{"compound": "krypton", "space_group": "Fm3̄m", "method": "rVV10", "cell volume (4 atoms) [Å³]": 169.0}
{"compound": "Sr₃Ta₆Si₄O₂₆", "space_group": "P6̄2m", "method": "r²SCAN", "unit cell volume (Z = 1) [Å³]": 527.3}
{"compound": "YCuSnSe3", "space_group": "Ama2", "method": "SevenNet-l3i5 (machine-learned potential)", "unit-cell volume [Å³]": 591.8, "number of atoms in the cell": 24}
{"compound": "CsKBa2Sb2", "space_group": "P-6m2", "method": "r²SCAN", "volume of the unit cell [Å³]": 490.4, "number of atoms in the cell": 12, "volume per atom [Å³]": 40.87}